First-principles data

r2SCAN gives CsTi$_2$W$_5$Si$_{14}$N$_{28}$ (No. 6) a cell volume of 663.5 Å³ and a number of atoms in the cell of 50.

r2SCAN gives KGdSeS (No. 10) a cell volume (Z = 2) of 225.2 Å³ and a volume per atom of 28.15 Å³.

r2SCAN predicts that Ti$_4$MnBe$_3$ (No. 123) has a cell volume (Z = 1) of 102.2 Å³.

PET-OMAD-S+D3(BJ) (machine-learned potential) gives BaCa2F6 (P-3m1) a cell volume of 269.7 Å³ and a number of formula units Z of 2.

MACE-MPA-0 (machine-learned potential) predicts that VInF$_3$ (No. 221) has a cell volume (Z = 1) of 79.14 Å³.

r2SCAN gives Pb$_5$Se$_4$Te (No. 166) a cell volume (hexagonal axes, 30 atoms) of 914.6 Å³ and a volume per atom of 30.49 Å³.

r2SCAN predicts that LaIrCuZn (R3m) has a cell volume (hexagonal axes, 12 atoms) of 238.3 Å³.

r2SCAN+rVV10 predicts that TlPrTe$_2$ (No. 166) has a cell volume (hexagonal axes) of 436.3 Å³ and a number of atoms in the cell of 12.

HISS predicts that RuTiCN (No. 38) has a cell volume (16 atoms) of 155.2 Å³.

PBEsol predicts that Y2Sc2GaN5 (R3m) has a cell volume (hexagonal axes) of 361.5 Å³ and a number of atoms in the cell of 30.

PBEsol predicts that Pb$_5$S$_2$SeTe$_2$ (No. 12) has a cell volume (20 atoms) of 582.5 Å³.

HSE06 gives Ag$_2$SnSe$_2$Te (No. 36) a cell volume (24 atoms) of 721.0 Å³.

GFN1-xTB (tight binding) gives Al5P3As2 (R3m) a cell volume (hexagonal axes) of 643.7 Å³, a number of atoms in the cell of 30 and a volume per atom of 21.46 Å³.

PET-OMat-S (machine-learned potential) gives LaIrSi3 (I4mm) a cell volume of 182.8 Å³ and a number of atoms in the cell of 10.

r2SCAN gives Zr$_6$NiInGa (No. 174) a cell volume of 187.0 Å³ and a number of atoms in the cell of 9.

rev-vdW-DF2 predicts that TiWSSe3 (P3m1) has a cell volume of 124.2 Å³ and a number of atoms in the cell of 6.

vdW-DF predicts that SiSI2 (C2/m) has a cell volume of 562.2 Å³ and a number of atoms in the cell of 16.

PBEsol predicts that NbV$_2$SiC$_4$ (No. 156) has a cell volume of 92.71 Å³, a number of formula units Z of 1 and a volume per atom of 11.59 Å³.

PET-OMAD-S (machine-learned potential) gives Hf$_2$ScN (No. 194) a cell volume of 137.2 Å³ and a number of formula units Z of 2.

PET-OMAD-S (machine-learned potential) gives SnSi$_2$O$_6$ (No. 5) a cell volume (Z = 2) of 255.0 Å³ and a volume per atom of 14.17 Å³.

r2SCAN gives Ca$_3$Y$_2$P$_4$ (No. 63) a cell volume (36 atoms) of 916.2 Å³.

r2SCAN gives Cu$_6$InO$_8$ (No. 225) a cell volume (Z = 4) of 764.4 Å³.

PBEsol+U gives Ca$_2$TiSnO$_6$ (No. 99) a cell volume (Z = 1) of 127.5 Å³.

vdW-DF predicts that cubic lead zirconium oxide (No. 221) has a cell volume of 75.62 Å³ and a number of formula units Z of 1.

MACE-MPA-0 (machine-learned potential) predicts that TaW (No. 221) has a cell volume (2 atoms) of 34.17 Å³.

PET-OMat-S (machine-learned potential) predicts that Ca2Bi3 (C2/m) has a cell volume of 330.8 Å³ and a number of formula units Z of 2.

HSE06 predicts that Sr$_2$BiF$_2$ (No. 139) has a cell volume of 239.7 Å³ and a number of atoms in the cell of 10.

PBE gives MnSi2P4 (Cm) a cell volume of 222.0 Å³ and a number of atoms in the cell of 14.

HSE06 predicts that MgLi2TiSe4 (I-4) has a cell volume (Z = 2) of 397.2 Å³.

PBE predicts that C1b MnPtSb has a cell volume (Z = 4) of 246.6 Å³ and a volume per atom of 20.55 Å³.

PBEsol predicts that Ni$_8$Cu$_2$Au (No. 12) has a cell volume (22 atoms) of 245.7 Å³.

PBEsol predicts that MgZn$_3$SeTe$_3$ (No. 160) has a cell volume (hexagonal axes) of 662.5 Å³, a number of atoms in the cell of 24 and a volume per atom of 27.60 Å³.